We ran DFT (r2SCAN) on In5Ga2P3Bi4 in R3m and found that its unit-cell volume (hexagonal axes, 42 atoms) is 1305 Å³.

We ran DFT-LDA on CuNiCoZr in Pmmm, No. 47 and found that its unit cell volume is 49.89 Å³ and its number of atoms in the cell is 4.

When Rh₂Ge₃Te₃ in Pca2₁, No. 29 is calculated with r2SCAN+rVV10, the volume of the conventional unit cell (Z = 4) is 720.0 Å³.

We ran DFT-LDA on SnZrCa₂O₆ in Fm3̄m, No. 225 and found that its conventional cell volume is 515.1 Å³ and its number of formula units Z is 4.

We ran PET-MAD-S 1.6 (machine-learned potential) on Zn₂WTi₃ in P4/mmm, No. 123 and found that its volume of the conventional unit cell (6 atoms) is 93.63 Å³ and its volume per atom is 15.61 Å³.

We ran DFT (r2SCAN) on V48Ga15BC15N in P1 and found that its volume of the unit cell is 948.0 Å³ and its number of formula units Z is 1.

We ran DFT (r2SCAN) on TcSb in P6₃/mmc, No. 194 and found that its unit-cell volume is 80.04 Å³, its number of formula units Z is 2 and its volume per atom is 20.01 Å³.

When CuMn₂C in R3̄m, No. 166 is calculated with DFT (r2SCAN), the unit cell volume (hexagonal axes) is 132.3 Å³ and the number of formula units Z is 3.

We ran PET-OMat-S (machine-learned potential) on GaZr₂S₄ in P2/m, No. 10 and found that its volume of the unit cell is 168.7 Å³ and its number of formula units Z is 1.

When Cr₂Mo in Fd3̄m, No. 227 is calculated with DFT (r2SCAN), the volume of the conventional unit cell (24 atoms) is 310.1 Å³.

We ran DFT (PBEsol) on Li₃PSe₄ in Pmn2₁, No. 31 and found that its unit cell volume is 361.6 Å³ and its number of atoms in the cell is 16.

We ran DFT (r2SCAN) on FeLaN₃ in C2/m, No. 12 and found that its unit cell volume (Z = 4) is 319.2 Å³.